| compound | symmetry | functional | result |
|---|---|---|---|
| LaIrAs | I4₁md, No. 109 | MS0 | unit-cell volume 261.3 Å³; number of formula units Z 4; volume per atom 21.78 Å³ |
| BaGeC₂ | Cmcm, No. 63 | DFT-r2SCAN | unit cell volume 667.2 Å³; number of formula units Z 8 |
| Pt₂AgGa₂ | P-3m1, No. 164 | DFT-r2SCAN | unit cell volume 85.77 Å³; number of formula units Z 1 |
| Au₂InSn₂Si₃ | P3m1, No. 156 | DFT-r2SCAN | cell volume (16 atoms) 365.1 Å³; volume per atom 22.82 Å³ |
| LaRhO3 | Pnma | DFT-r2SCAN | volume of the conventional unit cell 250.6 Å³; number of formula units Z 4; volume per atom 12.53 Å³ |
| Li₃CeSb₂ | P-3m1, No. 164 | DFT-r2SCAN | unit cell volume (Z = 1) 137.0 Å³ |
| La2GeCl2 | R-3m | r²SCAN+D3(BJ) | unit cell volume (hexagonal axes) 458.4 Å³; number of formula units Z 3 |
| LaIr₂Zn₂ | I4/mmm, No. 139 | vdW-DF2 | volume of the unit cell (Z = 2) 205.6 Å³ |
| Sn₅Si₄Ge | Cm, No. 8 | DFT-PBEsol | unit-cell volume 540.4 Å³; number of formula units Z 2 |
| TiWCo4 | F-43m | MACE-MPA-0 (machine-learned potential) | cell volume 293.2 Å³; number of formula units Z 4; volume per atom 12.22 Å³ |
| K₂MnCl₅Br | I4mm, No. 107 | r²SCAN0 | cell volume V (18 atoms) 472.1 Å³ |
| rock-salt hafnium nitride | - | DFT-PBE | unit-cell volume (Z = 4) 93.25 Å³ |
| CsInCl₃ | I4/m, No. 87 | BEEF-vdW | unit cell volume (100 atoms) 3517 Å³ |
| AlGa₄Sb₃Se₃ | Pmm2, No. 25 | DFT-PBEsol | volume of the unit cell 306.8 Å³; number of formula units Z 1 |
| ZrMoSi | Fmmm | DFT-r2SCAN | volume of the unit cell 412.4 Å³; number of atoms in the cell 24 |
| dreyerite (bismuth vanadate) | - | PBE+D3 | unit-cell volume 347.0 Å³; number of formula units Z 4 |
| La₂CoTiO₆ | P2₁/c, No. 14 | r²SCAN+U | cell volume 247.4 Å³; number of formula units Z 2 |
| CeAgSb₂ | P4/nmm, No. 129 | DFT-r2SCAN | conventional cell volume 208.5 Å³; number of atoms in the cell 8 |
| (Se₃S₃)(Cl₂)₃ | P1, No. 1 | r²SCAN+D4 | unit-cell volume 400.1 Å³; number of formula units Z 1 |
| HfTiGe₂ | Cmmm, No. 65 | DFT-PBE | volume of the unit cell 141.2 Å³; number of formula units Z 2 |
| WPt₃Cu₂ | P4/mmm, No. 123 | r²SCAN+SOC | volume of the conventional unit cell 84.31 Å³; number of atoms in the cell 6 |
| SrRhPdAs₂ | I-4m2, No. 119 | DFT-r2SCAN | cell volume 197.4 Å³; number of atoms in the cell 10; volume per atom 19.74 Å³ |
| TiTaNbIr | F-43m, No. 216 | DFT-PBEsol | unit-cell volume (Z = 4) 253.2 Å³ |
| V2WO6 | P-31m | DFT-r2SCAN | unit cell volume 91.08 Å³; number of formula units Z 1 |
| Cs2KBiF6 | Fm-3m | DFT-PBE | unit-cell volume (40 atoms) 933.2 Å³ |
| Mg₃Ti₄N₇ | R3, No. 146 | DFT-r2SCAN | conventional cell volume (hexagonal axes, Z = 3) 404.9 Å³ |
| CuNi₃O₆ | P-1, No. 2 | DFT-r2SCAN | conventional cell volume 102.0 Å³; number of atoms in the cell 10 |
| Au₂BrCl | I-4m2, No. 119 | PBE+D3(BJ) | conventional cell volume 420.3 Å³; number of formula units Z 4 |
| Rb3Ga10Sb7 | I41md | r²SCAN+rVV10 | conventional cell volume (Z = 4) 2242 Å³; volume per atom 28.02 Å³ |
| Cs₄Rb₄TeSe₃ | I4mm, No. 107 | DFT-r2SCAN | volume of the conventional unit cell 1176 Å³; number of atoms in the cell 24 |
| TaW₂Cr | Imm2, No. 44 | AM05 | cell volume V (8 atoms) 120.4 Å³; volume per atom 15.05 Å³ |
| SrCd2F6 | P-31m | DFT-PBEsol | unit cell volume (Z = 1) 148.5 Å³ |